r2SCAN gives the Nb2Ir2InSb (110) surface (I-42d) (Nb2Ir2InSb-terminated, with Nb2Ir2InSb beneath, from the bulk band edges) a CBM depth below vacuum of 3.90 eV. HLE16 predicts that the LiBa2CuP2 (11-20) surface (P-6m2) (slab thickness = 6.4 Å) has a CBM depth below vacuum of 1.99 eV.